Simulation summary

Br1 Cl5 Cs2 Re1 in I4mm, No. 107; r2SCAN+rVV10; net magnetic moment 0.00 μB/atom